According to DFT-r2SCAN, HoRhSi in Pnma has a reflectivity at 450 nm of 44 %, a reflectivity at 550 nm of 47 %, a reflectivity at 633 nm of 42 % and a reflectivity at 650 nm of 42 %. At the DFT-PBEsol level, AgZn$_{2}$AlO$_{4}$ in I$\bar{4}$2m (remark: doubtful: the gap is so narrow that the bands may be inverted) shows an electron effective mass of 0.21 m₀. At the r2SCAN+rVV10 level, BaSr$_{3}$Sb$_{3}$ in P2$_{1}$3 shows an electronic DOS at the Fermi energy of 0.91 per eV per atom. According to r2SCAN with spin–orbit coupling, holes in KNaS in Pnma has a Seebeck coefficient at 900 K and a carrier concentration of 1e+18 cm⁻³ of 835 uV/K, a Seebeck coefficient at 900 K and a carrier concentration of 1e+19 cm⁻³ of 636 uV/K, a Seebeck coefficient at 900 K and a carrier concentration of 1e+20 cm⁻³ of 439 uV/K and a Seebeck coefficient at 900 K and a carrier concentration of 1e+21 cm⁻³ of 246 uV/K. According to DFT-HSE06, ullmannite-type BiIrSe(110) (Bi-terminated, with BiIrSe beneath, from the bulk band edges) has a surface ionization energy of 4.92 eV. According to DFT-r2SCAN, PtSe in P42/mmc has a shortest Pt–Se bond length of 2.44 angstrom. According to DFT-r2SCAN, K$_{3}$Pu$_{2}$TiS$_{6}$ in C2/m has a saturation magnetization of 0.42 T. According to r2SCAN+SOC, TaCo$_{2}$Ni in P4/mmm (on the lattice of TaRh2Ni) has an electronic density of states near the Fermi level (within about 0.2 eV) of 0.348 states/eV per atom, a largest local magnetic moment (spin contribution) of 0.871 μ_B and a magnitude of the largest atomic orbital magnetic moment of 0.037 μ_B. At the DFT-r2SCAN level, BiGa$_{2}$IrO$_{8}$ in Cmmm shows a bismuth electric field gradient (V$_{zz}$) of 34.6 ×10²¹ V/m², a (V$_{xx}$ − V$_{yy}$)/V$_{zz}$ at the Bi site of 0.54, a magnitude of the Bi quadrupole coupling constant of 353 MHz, a highest NQR transition frequency for Bi of 57.5 MHz, a gallium electric field gradient (V$_{zz}$) of -2.63 ×10²¹ V/m² and a (V$_{xx}$ − V$_{yy}$)/V$_{zz}$ at the Ga site of 0.93. According to G0W0 from r2SCAN (with r2SCAN's spin-orbit coupling added), ordered Cd$_{0.5}$Zn$_{0.5}$GeP$_{2}$ in I$\bar{4}$ has a theoretical minimum direct band gap (G0W0+SOC) of 1.88 eV and a theoretical E$_{g}$,dir − E$_{g}$ (G0W0+SOC) of 0.01 eV. At the r2SCAN+U shifted to the HSE06 gap level, MnSnF$_{4}$ in I4$_{1}$md shows a n(0) of 1.72, an optical dielectric constant of 2.97, a refractive index n (λ = 589 nm) of 1.77, a long-wavelength birefringence of 0.019, a birefringence Δn at 589 nm of 0.011 and an Abbe no. of 22. At the DFT-r2SCAN level, Ti$_{4}$MnPd in P4/mmm shows a net magnetic moment μ of 0.00 μB per atom. At the DFT-r2SCAN level, Fe$_{6}$Ni$_{5}$Cu in Cmmm shows a single-crystal elastic constant C44 of 117 GPa, a single-crystal elastic constant C55 of 117 GPa and a single-crystal elastic constant C66 of 146 GPa. According to HSE06 with spin–orbit coupling, conduction electrons in SrBiGaO$_{4}$ in Cmcm has a Seebeck coefficient at 600 K and a carrier concentration of 1e+18 cm⁻³ of -537 uV/K, a Seebeck coefficient at 600 K and a carrier concentration of 1e+19 cm⁻³ of -340 uV/K, a Seebeck coefficient at 600 K and a carrier concentration of 1e+20 cm⁻³ of -160 uV/K and a Seebeck coefficient at 600 K and a carrier concentration of 1e+21 cm⁻³ of -54 uV/K. According to r2SCAN with spin–orbit coupling, CrRh2Ir5 in I4/mmm has a Cr orbital moment for magnetization along the c axis of 0.059 μ_B and an orbital contribution to the Cr magnetic moment with spins oriented along the a axis of 0.076 μ_B. According to DFT-r2SCAN, Rb2Cr2O7 in C2/c has a ΔH$_{f}$ of -2.03 eV atom⁻¹. At the DFT-r2SCAN level, CaYb$_{2}$O$_{4}$ in Pnma shows a single-crystal elastic constant C11 of 169 GPa, a single-crystal elastic constant C12 of 77.0 GPa, a single-crystal elastic constant C13 of 46.7 GPa, a single-crystal elastic constant C22 of 304 GPa, a single-crystal elastic constant C23 of 83.6 GPa and a single-crystal elastic constant C33 of 237 GPa. According to DFT-HSE06, TlCdTeCl in P3m1 has a theoretical energy gap of 2.45 eV. At the DFT-r2SCAN level, BaNiCrS$_{3}$ in Cmcm shows an electronic DOS at the Fermi energy of 0.38 per eV per atom. At the DFT-HSE06 level, Pb$_{4}$HgS$_{3}$Se$_{2}$ in R3m shows a lowest zone-center optical phonon frequency (negative if imaginary) of -25.98 cm^-1. At the DFT-r2SCAN level, AlTi$_{4}$Se$_{4}$S$_{4}$ in F$\bar{4}$3m shows a separation of the two highest valence bands in the VBM spin channel of 0.03 eV. At the DFT-r2SCAN level, Zr$_{2}$RuPdBi$_{2}$ in I$\bar{4}$2d shows a highest polar LO phonon frequency of 231 cm^-1. At the DFT-r2SCAN level, Hf$_{3}$Ti$_{2}$TaN$_{6}$ in P$\bar{6}$m2 shows a modulus of rigidity of 179 GPa and a Young modulus of 445 GPa. At the DFT-r2SCAN level, L12 NiPt$_{3}$(111) in Pm$\bar{3}$m (NiPt$_{3}$-terminated, with NiPt$_{3}$ beneath) shows a work function of 5.28 eV.